DFT results

beta-Y2NCl3
functional: r²SCAN
magnetic moment per formula unit: 0.00 μB